VW$_{2}$GeSi$_{5}$ (110) surface in I4mm, 4.5 Å film by r2SCAN => calculated band gap 0.0 eV
YLuO$_{3}$ in Pnma, +1.5% biaxial strain in the (100) plane by r2SCAN => calculated band gap 4.8 eV
NaIn(TeO$_{3}$)$_{2}$ in Pbca, on the r2SCAN structure by G₀W₀@HSE06 => calculated band gap 5.5 eV
hexagonal K$_{3}$Sb by HSE06 => calculated band gap 1.0 eV; vs observed: band gap = 1.1 eV (hexagonal, n-type photocathode)
Tl$_{2}$TcCl$_{6}$ in Fm$\bar{3}$m by HSE06 => calculated band gap 2.8 eV
Ag$_{3}$Mg$_{4}$Mo$_{6}$O$_{24}$ in P$\bar{1}$ by HSE06 => calculated band gap 0.0 eV
Cs$_{2}$TlAgF$_{6}$ in Fm$\bar{3}$m by HSE06 => calculated band gap 2.3 eV
C12H24Si3 in Fdd2 by HSE06 => calculated band gap 5.9 eV